DFT results

Crystal  Space group  Case  Method  Result
C49-TiSi2 on Si(001), with segregated La  -  -  DFT (r2SCAN)  interfacial energy 1.19 J/m²
MnCo2As  Fm-3m  -  DFT (r2SCAN)  formation energy -0.19 eV atom⁻¹
Ga4As3N  P-43m  600 K  DFT (r2SCAN)  third- to second-order force ratio F3/F2 in percent at classical thermal displacements 23; Γ_4ph as a percentage of Γ_total for heat-carrying phonons 17; percentage of κ_lat carried by phonon coherences 2
Ti2TaPt5  Ibam  -  DFT (r2SCAN)  average Bader volume of Ti 9.2 Å3; average Bader volume of Ta 12.2 Å3; average Bader volume of Pt 19.0 Å3